Calculated properties

## TlCu12Al11Te12S12 (space group P1)
B3LYP results
volume of the conventional unit cell (Z = 1): 1161 Å³
volume per atom: 24.19 Å³